DFT results

Ba1 Ir2 Ni3 O12 in P-3 / r2SCAN / G-modulus: 59 GPa / Young modulus: 153 GPa
C24 Ga4 Li11 in P-3m1 / r²SCAN+rVV10 / G-modulus: 74 GPa / Young modulus: 182 GPa
O7 Se1 Te2 in Pmn2_1 / r2SCAN / G-modulus: 18 GPa / Young modulus: 45 GPa
La1 Ni2 Zn5 in Immm / r2SCAN / G-modulus: 29 GPa / Young modulus: 78 GPa
Fe3 Hf4 Ru1 in P4/mmm / r2SCAN / G-modulus: 90.3 GPa / Young modulus: 230 GPa / Poisson's ratio σ: 0.27 / mass per unit volume: 12.9 g/cm³ / bulk modulus of elasticity: 170 GPa / elastic anisotropy index Aᵁ: 0.40
SrGa2O4 (strontium gallate) in I-42d / r2SCAN / G-modulus: 40.5 GPa / Young modulus: 107 GPa / Poisson's ratio σ: 0.33 / mass per unit volume: 5.16 g/cm³ / bulk modulus of elasticity: 102 GPa / elastic anisotropy index Aᵁ: 0.12
Al2 Bi1 Ga4 in C2/m / r2SCAN / G-modulus: 12.0 GPa / Young modulus: 33.5 GPa / Poisson's ratio σ: 0.39 / mass per unit volume: 6.48 g/cm³ / bulk modulus of elasticity: 45.8 GPa / elastic anisotropy index Aᵁ: 2.1
Ba2 Ni1 P2 in C2/m / r²SCAN+rVV10 / G-modulus: 32.7 GPa / Young modulus: 82.4 GPa / Poisson's ratio σ: 0.26 / mass per unit volume: 5.27 g/cm³ / bulk modulus of elasticity: 57.0 GPa / elastic anisotropy index Aᵁ: 0.26
Al1 Ge1 Te1 in R-3m / r2SCAN / G-modulus: 16 GPa / Young modulus: 38 GPa
SnO (tin(II) oxide) in Pbca / r²SCAN+rVV10 / G-modulus: 17 GPa / Young modulus: 39 GPa
Ca8 P5 Se1 in I-4 / r2SCAN / G-modulus: 30.6 GPa / Young modulus: 76.7 GPa / Poisson's ratio σ: 0.25 / mass per unit volume: 2.76 g/cm³ / bulk modulus of elasticity: 52.1 GPa / elastic anisotropy index Aᵁ: 0.31
Fe3 Pd3 Pt2 in Pmmm / r2SCAN / G-modulus: 76.5 GPa / Young modulus: 203 GPa / Poisson's ratio σ: 0.33 / mass per unit volume: 12.9 g/cm³ / bulk modulus of elasticity: 200 GPa / elastic anisotropy index Aᵁ: 0.91
Ge1 La2 P3 Pd4 in P-4m2 / r2SCAN / G-modulus: 43.6 GPa / Young modulus: 117 GPa / Poisson's ratio σ: 0.35 / mass per unit volume: 7.88 g/cm³ / bulk modulus of elasticity: 127 GPa / elastic anisotropy index Aᵁ: 0.14
CuAu2O4 in I41/a / r²SCAN+U+rVV10 / G-modulus: 54 GPa / Young modulus: 142 GPa
As3 Cd2 N1 Sn2 in C2 / r2SCAN / G-modulus: 27.9 GPa / Young modulus: 73 GPa
Ni2RhB in Cmcm / r2SCAN / G-modulus: 81.6 GPa / Young modulus: 221 GPa / Poisson's ratio σ: 0.35 / mass per unit volume: 9.54 g/cm³ / bulk modulus of elasticity: 252 GPa / elastic anisotropy index Aᵁ: 0.86